Simulation summary

GaSb, complex formed by Te incorporated on the Sb sublattice and Te incorporated on the Sb sublattice by r²SCAN -> lowest total energy found for defects 6.13 Å apart minus that of the nearest pair in the +2 charge state -0.07 eV
argutite (GeO₂), complex formed by Si incorporated on the Ge sublattice and an O monovacancy by r²SCAN -> lowest total energy found for defects 3.35 Å apart minus that of the nearest pair in the +2 charge state 0.22 eV, lowest total energy found for defects 3.45 Å apart minus that of the nearest pair in the +2 charge state 0.33 eV, lowest total energy found for defects 3.93 Å apart minus that of the nearest pair in the +2 charge state 0.20 eV, lowest total energy found for defects 4.33 Å apart minus that of the nearest pair in the +2 charge state 0.23 eV, lowest total energy found for defects 4.41 Å apart minus that of the nearest pair in the +2 charge state 0.27 eV
β-Ga2O3 (space group C2/m), Ca on Ga's site next to Zn on Ga's site by r²SCAN -> lowest total energy found for defects 4.47 Å apart minus that of the nearest pair in the -2 charge state -0.05 eV
GaAs, complex formed by S incorporated on the As sublattice and Zn incorporated on the Ga sublattice by r²SCAN -> lowest total energy found for defects 4.7 Å apart minus that of the nearest pair in the 0 charge state 0.32 eV
AlN, complex formed by Hf incorporated on the Al sublattice and S incorporated on the N sublattice by r²SCAN -> lowest total energy found for defects 3.08 Å apart minus that of the nearest pair in the +2 charge state -0.52 eV, lowest total energy found for defects 3.64 Å apart minus that of the nearest pair in the +2 charge state -0.42 eV, lowest total energy found for defects 4.37 Å apart minus that of the nearest pair in the +2 charge state -0.29 eV
monoclinic HfO₂ (space group P2₁/c), complex formed by La incorporated on the Hf sublattice and Mg incorporated on the Hf sublattice by r²SCAN -> lowest total energy found for defects 4.54 Å apart minus that of the nearest pair in the -3 charge state 0.09 eV
zinc-blende InP (space group F-43m), N on P's site next to S on P's site by r²SCAN -> lowest total energy found for defects 5.91 Å apart minus that of the nearest pair in the +1 charge state -0.01 eV